First-principles data

When Ag₂Mn₂Fe(PO₄)₃ (space group C2, monoclinic) is calculated with r2SCAN+U (remark: with a gain too small to trust), the real-space periodicity of the spiral magnetic order is 12 Å, the angular deviation δθ from collinearity for the nearest twisted spin pair in the magnetic spiral is 22 deg and the spin-spiral twist rate q is 306 ° per nm.